With r²SCAN, we obtain for Ga/ZnS(110) an interfacial energy per unit area (γ_int) of 0.383 J/m2.
With r²SCAN, we obtain for ScSi/AlSb(001) an interfacial energy per unit area (γ_int) of 0.206 J/m2.